1. Hg2ZnTe3 (#9): HSE06+D3 computed band gap 0.77 eV
2. Ca5Cu4AuN5 (P42/m): r2SCAN shear modulus 51 GPa, Young's modulus 132 GPa
3. CuReO3F2 (#11): r2SCAN quadrupole coupling size (Re) 682 MHz, highest NQR line (Re) 193 MHz, field gradient Vzz (F) 9.58 ×10²¹ V/m², field gradient's asymmetry (F) 0.64
4. C19H12BrN3O2 (#2): r2SCAN+rVV10 volume 10.8 Å³/atom
5. Si7C (#115), at 10 GPa: GFN1-xTB (tight binding) volume 17.4 Å³/atom
6. 1T-PtS2: r2SCAN+D3(BJ) computed band gap 0.76 eV [lab value: band gap = 0.95 eV (layer-type structure)]
7. TlPb2BrCl4 (C2/m): r2SCAN+rVV10 shifted to the HSE06 gap onset of direct absorption at 1 per μm 4.02 eV, computed onset above band gap 0.33 eV, onset of direct absorption at 10 per μm 4.34 eV, direct absorption at 589 nm 0.00 per μm, efficiency of an ideal solar cell 0.5 μm thick by direct absorption 0.2 %
8. HfPd8Sb2 (#71): r2SCAN reflectance (450 nm) 52 %, reflectance (550 nm) 52 %, reflectance (633 nm) 56 %, reflectance (650 nm) 56 %